{"formula": "Ca4PdO6", "sg": "R-3c", "case": "electrons", "xc": "r²SCAN with spin–orbit coupling", "thermopower at 900 K for a doping level of 1e+18 cm⁻³ [μV K⁻¹]": -830, "thermopower at 900 K for a doping level of 1e+19 cm⁻³ [μV K⁻¹]": -632, "thermopower at 900 K for a doping level of 1e+20 cm⁻³ [μV K⁻¹]": -434, "thermopower at 900 K for a doping level of 1e+21 cm⁻³ [μV K⁻¹]": -237}
{"formula": "1T'-MoTe₂", "case": "conduction electrons", "xc": "r²SCAN with spin–orbit coupling", "remark": "The undoped crystal's own electrons and holes change the coefficient by 10 μV/K or more up to 10²⁰ per cm³ at 300 K, up to 10²¹ at 600 K and up to 10²¹ at 900 K, and the second set's often at heavier doping and lower temperature too. Those values hang on the overlap, and on giving electrons and holes the same relaxation time. r2SCAN can close a real gap. HSE06 gives these bands no gap", "thermopower at 900 K for a doping level of 1e+18 cm⁻³ [μV K⁻¹]": -5, "thermopower at 900 K for a doping level of 1e+19 cm⁻³ [μV K⁻¹]": -5, "thermopower at 900 K for a doping level of 1e+20 cm⁻³ [μV K⁻¹]": -14, "thermopower at 900 K for a doping level of 1e+21 cm⁻³ [μV K⁻¹]": -61}
{"formula": "La₂Ti₃O₉", "sg": "No. 12", "case": "hole-type charge carriers", "xc": "r²SCAN with spin–orbit coupling", "thermopower at 900 K for a doping level of 1e+18 cm⁻³ [μV K⁻¹]": 822, "thermopower at 900 K for a doping level of 1e+19 cm⁻³ [μV K⁻¹]": 624, "thermopower at 900 K for a doping level of 1e+20 cm⁻³ [μV K⁻¹]": 426, "thermopower at 900 K for a doping level of 1e+21 cm⁻³ [μV K⁻¹]": 229}
{"formula": "Sr₃Se₂S", "sg": "No. 71", "case": "hole-type charge carriers", "xc": "HSE06 with spin–orbit coupling", "thermopower at 900 K for a doping level of 1e+18 cm⁻³ [μV K⁻¹]": 667, "thermopower at 900 K for a doping level of 1e+19 cm⁻³ [μV K⁻¹]": 470, "thermopower at 900 K for a doping level of 1e+20 cm⁻³ [μV K⁻¹]": 278, "thermopower at 900 K for a doping level of 1e+21 cm⁻³ [μV K⁻¹]": 124}
{"formula": "Ca4SbAsO", "sg": "I4mm", "case": "holes", "xc": "r²SCAN with spin–orbit coupling", "thermopower at 900 K for a doping level of 1e+18 cm⁻³ [μV K⁻¹]": 616, "thermopower at 900 K for a doping level of 1e+19 cm⁻³ [μV K⁻¹]": 419, "thermopower at 900 K for a doping level of 1e+20 cm⁻³ [μV K⁻¹]": 236, "thermopower at 900 K for a doping level of 1e+21 cm⁻³ [μV K⁻¹]": 98}
{"formula": "CaTiTeO₆", "sg": "No. 163", "case": "conduction electrons", "xc": "r²SCAN with spin–orbit coupling", "thermopower at 900 K for a doping level of 1e+18 cm⁻³ [μV K⁻¹]": -700, "thermopower at 900 K for a doping level of 1e+19 cm⁻³ [μV K⁻¹]": -501, "thermopower at 900 K for a doping level of 1e+20 cm⁻³ [μV K⁻¹]": -304, "thermopower at 900 K for a doping level of 1e+21 cm⁻³ [μV K⁻¹]": -112}
{"formula": "O3-NaRhO₂", "case": "hole-type charge carriers", "xc": "HSE06 with spin–orbit coupling", "thermopower at 900 K for a doping level of 1e+18 cm⁻³ [μV K⁻¹]": 884, "thermopower at 900 K for a doping level of 1e+19 cm⁻³ [μV K⁻¹]": 686, "thermopower at 900 K for a doping level of 1e+20 cm⁻³ [μV K⁻¹]": 488, "thermopower at 900 K for a doping level of 1e+21 cm⁻³ [μV K⁻¹]": 290}
{"formula": "Ag₂BeGeS₄", "sg": "No. 82", "case": "hole-type charge carriers", "xc": "HSE06 with spin–orbit coupling", "thermopower at 900 K for a doping level of 1e+18 cm⁻³ [μV K⁻¹]": 813, "thermopower at 900 K for a doping level of 1e+19 cm⁻³ [μV K⁻¹]": 615, "thermopower at 900 K for a doping level of 1e+20 cm⁻³ [μV K⁻¹]": 417, "thermopower at 900 K for a doping level of 1e+21 cm⁻³ [μV K⁻¹]": 218}
{"formula": "Nb₂Ru₃Sn₂", "sg": "No. 160", "case": "hole-type charge carriers", "xc": "r²SCAN with spin–orbit coupling", "remark": "The undoped crystal's own electrons and holes change the coefficient by 10 μV/K or more up to 10¹⁸ per cm³ at 300 K, up to 10¹⁹ at 600 K and up to 10²⁰ at 900 K, and the second set's often at heavier doping and lower temperature too. Those values, of which some even have their sign reversed, hang on the gap, and on giving electrons and holes the same relaxation time. HSE06 gives these bands a gap of 0.69 eV", "thermopower at 900 K for a doping level of 1e+18 cm⁻³ [μV K⁻¹]": -66, "thermopower at 900 K for a doping level of 1e+19 cm⁻³ [μV K⁻¹]": -26, "thermopower at 900 K for a doping level of 1e+20 cm⁻³ [μV K⁻¹]": 223, "thermopower at 900 K for a doping level of 1e+21 cm⁻³ [μV K⁻¹]": 149}
{"formula": "YIrGe₂", "sg": "No. 71", "case": "hole-type charge carriers", "xc": "r²SCAN with spin–orbit coupling", "remark": "The undoped crystal's own electrons and holes change the coefficient by 10 μV/K or more up to 10²¹ per cm³ at 300 K, up to 10²¹ at 600 K and up to 10²¹ at 900 K, and the second set's often at heavier doping and lower temperature too. Those values, of which some even have their sign reversed, hang on the overlap, and on giving electrons and holes the same relaxation time. HSE06 gives these bands no gap", "thermopower at 900 K for a doping level of 1e+18 cm⁻³ [μV K⁻¹]": -11, "thermopower at 900 K for a doping level of 1e+19 cm⁻³ [μV K⁻¹]": -11, "thermopower at 900 K for a doping level of 1e+20 cm⁻³ [μV K⁻¹]": -11, "thermopower at 900 K for a doping level of 1e+21 cm⁻³ [μV K⁻¹]": -11}
{"formula": "ordered Cs₀.₅Li₀.₅NH₂SO₃", "sg": "No. 2", "case": "conduction electrons", "xc": "r²SCAN with spin–orbit coupling", "thermopower at 900 K for a doping level of 1e+18 cm⁻³ [μV K⁻¹]": -555, "thermopower at 900 K for a doping level of 1e+19 cm⁻³ [μV K⁻¹]": -358, "thermopower at 900 K for a doping level of 1e+20 cm⁻³ [μV K⁻¹]": -173}
{"formula": "RbH₅P₂O₈", "sg": "No. 15", "case": "hole-type charge carriers", "xc": "r²SCAN with spin–orbit coupling", "remark": "The holes are so heavy that they may hop rather than move in bands, which the calculation assumes", "thermopower at 900 K for a doping level of 1e+18 cm⁻³ [μV K⁻¹]": 894, "thermopower at 900 K for a doping level of 1e+19 cm⁻³ [μV K⁻¹]": 696, "thermopower at 900 K for a doping level of 1e+20 cm⁻³ [μV K⁻¹]": 498, "thermopower at 900 K for a doping level of 1e+21 cm⁻³ [μV K⁻¹]": 299}
{"formula": "MgCd₂Se₂S", "sg": "No. 36", "case": "hole-type charge carriers", "xc": "r²SCAN with spin–orbit coupling", "thermopower at 900 K for a doping level of 1e+18 cm⁻³ [μV K⁻¹]": 723, "thermopower at 900 K for a doping level of 1e+19 cm⁻³ [μV K⁻¹]": 525, "thermopower at 900 K for a doping level of 1e+20 cm⁻³ [μV K⁻¹]": 330, "thermopower at 900 K for a doping level of 1e+21 cm⁻³ [μV K⁻¹]": 156}
{"formula": "ScRhF₆", "sg": "No. 148", "case": "hole-type charge carriers", "xc": "HSE06 with spin–orbit coupling", "remark": "The holes are so heavy that they may hop rather than move in bands, which the calculation assumes", "thermopower at 900 K for a doping level of 1e+18 cm⁻³ [μV K⁻¹]": 902, "thermopower at 900 K for a doping level of 1e+19 cm⁻³ [μV K⁻¹]": 703, "thermopower at 900 K for a doping level of 1e+20 cm⁻³ [μV K⁻¹]": 505, "thermopower at 900 K for a doping level of 1e+21 cm⁻³ [μV K⁻¹]": 306}
{"formula": "Nb₂P₄O₁₅", "sg": "No. 4", "case": "hole-type charge carriers", "xc": "r²SCAN with spin–orbit coupling", "remark": "The holes are so heavy that they may hop rather than move in bands, which the calculation assumes", "thermopower at 900 K for a doping level of 1e+18 cm⁻³ [μV K⁻¹]": 847, "thermopower at 900 K for a doping level of 1e+19 cm⁻³ [μV K⁻¹]": 649, "thermopower at 900 K for a doping level of 1e+20 cm⁻³ [μV K⁻¹]": 451, "thermopower at 900 K for a doping level of 1e+21 cm⁻³ [μV K⁻¹]": 255}
{"formula": "ordered Hg₀.₅Zn₀.₅Se", "sg": "No. 31", "case": "hole-type charge carriers", "xc": "HSE06 with spin–orbit coupling", "thermopower at 900 K for a doping level of 1e+18 cm⁻³ [μV K⁻¹]": 519, "thermopower at 900 K for a doping level of 1e+19 cm⁻³ [μV K⁻¹]": 403, "thermopower at 900 K for a doping level of 1e+20 cm⁻³ [μV K⁻¹]": 221, "thermopower at 900 K for a doping level of 1e+21 cm⁻³ [μV K⁻¹]": 93}
{"formula": "Ba₂MgP₂", "sg": "No. 36", "case": "conduction electrons", "xc": "r²SCAN with spin–orbit coupling", "thermopower at 900 K for a doping level of 1e+18 cm⁻³ [μV K⁻¹]": -583, "thermopower at 900 K for a doping level of 1e+19 cm⁻³ [μV K⁻¹]": -388, "thermopower at 900 K for a doping level of 1e+20 cm⁻³ [μV K⁻¹]": -209, "thermopower at 900 K for a doping level of 1e+21 cm⁻³ [μV K⁻¹]": -100}
{"formula": "TiSnF₆", "sg": "No. 15", "case": "conduction electrons", "xc": "r²SCAN with spin–orbit coupling", "remark": "The electrons are so heavy that they may hop rather than move in bands, which the calculation assumes", "thermopower at 900 K for a doping level of 1e+18 cm⁻³ [μV K⁻¹]": -887, "thermopower at 900 K for a doping level of 1e+19 cm⁻³ [μV K⁻¹]": -689, "thermopower at 900 K for a doping level of 1e+20 cm⁻³ [μV K⁻¹]": -490, "thermopower at 900 K for a doping level of 1e+21 cm⁻³ [μV K⁻¹]": -292}
{"formula": "YBi₂InO₆", "sg": "No. 14", "case": "conduction electrons", "xc": "r²SCAN with spin–orbit coupling", "thermopower at 900 K for a doping level of 1e+18 cm⁻³ [μV K⁻¹]": -743, "thermopower at 900 K for a doping level of 1e+19 cm⁻³ [μV K⁻¹]": -545, "thermopower at 900 K for a doping level of 1e+20 cm⁻³ [μV K⁻¹]": -347, "thermopower at 900 K for a doping level of 1e+21 cm⁻³ [μV K⁻¹]": -158}
{"formula": "In₂SnO₅", "sg": "No. 63", "case": "conduction electrons", "xc": "HSE06 with spin–orbit coupling", "thermopower at 900 K for a doping level of 1e+18 cm⁻³ [μV K⁻¹]": -457, "thermopower at 900 K for a doping level of 1e+19 cm⁻³ [μV K⁻¹]": -263, "thermopower at 900 K for a doping level of 1e+20 cm⁻³ [μV K⁻¹]": -101}
{"formula": "ZrSe₅", "sg": "No. 63", "case": "hole-type charge carriers", "xc": "r²SCAN with spin–orbit coupling", "remark": "The undoped crystal's own electrons and holes change the coefficient by 10 μV/K or more up to 10¹⁸ per cm³ at 300 K, up to 10¹⁹ at 600 K and up to 10²⁰ at 900 K, and the second set's often at heavier doping and lower temperature too. Those values, of which some even have their sign reversed, hang on the gap, and on giving electrons and holes the same relaxation time. r2SCAN usually makes a gap too narrow. HSE06 gives these bands a gap of 0.19 eV", "thermopower at 900 K for a doping level of 1e+18 cm⁻³ [μV K⁻¹]": -30, "thermopower at 900 K for a doping level of 1e+19 cm⁻³ [μV K⁻¹]": 4, "thermopower at 900 K for a doping level of 1e+20 cm⁻³ [μV K⁻¹]": 119, "thermopower at 900 K for a doping level of 1e+21 cm⁻³ [μV K⁻¹]": 65}
{"formula": "Sr₂MgMoO₆", "sg": "No. 87", "case": "conduction electrons", "xc": "r²SCAN with spin–orbit coupling", "thermopower at 900 K for a doping level of 1e+18 cm⁻³ [μV K⁻¹]": -789, "thermopower at 900 K for a doping level of 1e+19 cm⁻³ [μV K⁻¹]": -591, "thermopower at 900 K for a doping level of 1e+20 cm⁻³ [μV K⁻¹]": -393, "thermopower at 900 K for a doping level of 1e+21 cm⁻³ [μV K⁻¹]": -202}
{"formula": "rock-salt ScN", "sg": "Fm-3m", "case": "holes", "xc": "HSE06 with spin–orbit coupling", "thermopower at 900 K for a doping level of 1e+18 cm⁻³ [μV K⁻¹]": 472, "thermopower at 900 K for a doping level of 1e+19 cm⁻³ [μV K⁻¹]": 438, "thermopower at 900 K for a doping level of 1e+20 cm⁻³ [μV K⁻¹]": 248, "thermopower at 900 K for a doping level of 1e+21 cm⁻³ [μV K⁻¹]": 92}
{"formula": "LiGaO2", "sg": "Pna21", "case": "electrons", "xc": "HSE06 with spin–orbit coupling", "thermopower at 900 K for a doping level of 1e+18 cm⁻³ [μV K⁻¹]": -525, "thermopower at 900 K for a doping level of 1e+19 cm⁻³ [μV K⁻¹]": -329, "thermopower at 900 K for a doping level of 1e+20 cm⁻³ [μV K⁻¹]": -149}
{"formula": "Sr₄PtO₆", "sg": "No. 167", "case": "conduction electrons", "xc": "HSE06 with spin–orbit coupling", "thermopower at 900 K for a doping level of 1e+18 cm⁻³ [μV K⁻¹]": -828, "thermopower at 900 K for a doping level of 1e+19 cm⁻³ [μV K⁻¹]": -630, "thermopower at 900 K for a doping level of 1e+20 cm⁻³ [μV K⁻¹]": -432, "thermopower at 900 K for a doping level of 1e+21 cm⁻³ [μV K⁻¹]": -231}
{"formula": "Sr₃Al₂P₄", "sg": "No. 15", "case": "hole-type charge carriers", "xc": "r²SCAN with spin–orbit coupling", "thermopower at 900 K for a doping level of 1e+18 cm⁻³ [μV K⁻¹]": 597, "thermopower at 900 K for a doping level of 1e+19 cm⁻³ [μV K⁻¹]": 399, "thermopower at 900 K for a doping level of 1e+20 cm⁻³ [μV K⁻¹]": 212, "thermopower at 900 K for a doping level of 1e+21 cm⁻³ [μV K⁻¹]": 76}
{"formula": "Cu₃PS₄", "sg": "No. 31", "case": "hole-type charge carriers", "xc": "r²SCAN with spin–orbit coupling", "remark": "The undoped crystal's own electrons and holes change the coefficient by 10 μV/K or more up to 10¹⁸ per cm³ at 900 K, and the second set's often at heavier doping and lower temperature too. Those values hang on the gap, and on giving electrons and holes the same relaxation time. r2SCAN usually makes a gap too narrow. HSE06 gives these bands a gap of 2.24 eV", "thermopower at 900 K for a doping level of 1e+18 cm⁻³ [μV K⁻¹]": 741, "thermopower at 900 K for a doping level of 1e+19 cm⁻³ [μV K⁻¹]": 556, "thermopower at 900 K for a doping level of 1e+20 cm⁻³ [μV K⁻¹]": 360, "thermopower at 900 K for a doping level of 1e+21 cm⁻³ [μV K⁻¹]": 180}
{"formula": "ordered Mg₀.₅Zn₀.₅Se", "sg": "No. 31", "case": "hole-type charge carriers", "xc": "HSE06 with spin–orbit coupling", "thermopower at 900 K for a doping level of 1e+18 cm⁻³ [μV K⁻¹]": 688, "thermopower at 900 K for a doping level of 1e+19 cm⁻³ [μV K⁻¹]": 490, "thermopower at 900 K for a doping level of 1e+20 cm⁻³ [μV K⁻¹]": 296, "thermopower at 900 K for a doping level of 1e+21 cm⁻³ [μV K⁻¹]": 128}
{"formula": "MgZn2F6", "sg": "P42/mnm", "case": "holes", "xc": "HSE06 with spin–orbit coupling", "thermopower at 900 K for a doping level of 1e+18 cm⁻³ [μV K⁻¹]": 861, "thermopower at 900 K for a doping level of 1e+19 cm⁻³ [μV K⁻¹]": 663, "thermopower at 900 K for a doping level of 1e+20 cm⁻³ [μV K⁻¹]": 464, "thermopower at 900 K for a doping level of 1e+21 cm⁻³ [μV K⁻¹]": 266}
{"formula": "SrBi₆O₄(PO₄)₄", "sg": "No. 2", "case": "hole-type charge carriers", "xc": "r²SCAN with spin–orbit coupling", "remark": "The holes are so heavy that they may hop rather than move in bands, which the calculation assumes", "thermopower at 900 K for a doping level of 1e+18 cm⁻³ [μV K⁻¹]": 812, "thermopower at 900 K for a doping level of 1e+19 cm⁻³ [μV K⁻¹]": 613, "thermopower at 900 K for a doping level of 1e+20 cm⁻³ [μV K⁻¹]": 415, "thermopower at 900 K for a doping level of 1e+21 cm⁻³ [μV K⁻¹]": 216}
{"formula": "SrLu2O4", "sg": "Cmcm", "case": "electrons", "xc": "HSE06 with spin–orbit coupling", "thermopower at 900 K for a doping level of 1e+18 cm⁻³ [μV K⁻¹]": -587, "thermopower at 900 K for a doping level of 1e+19 cm⁻³ [μV K⁻¹]": -389, "thermopower at 900 K for a doping level of 1e+20 cm⁻³ [μV K⁻¹]": -200, "thermopower at 900 K for a doping level of 1e+21 cm⁻³ [μV K⁻¹]": -62}
{"formula": "Ag₃CuS₂", "sg": "No. 88", "case": "conduction electrons", "xc": "HSE06 with spin–orbit coupling", "thermopower at 900 K for a doping level of 1e+18 cm⁻³ [μV K⁻¹]": -626, "thermopower at 900 K for a doping level of 1e+19 cm⁻³ [μV K⁻¹]": -430, "thermopower at 900 K for a doping level of 1e+20 cm⁻³ [μV K⁻¹]": -243, "thermopower at 900 K for a doping level of 1e+21 cm⁻³ [μV K⁻¹]": -86}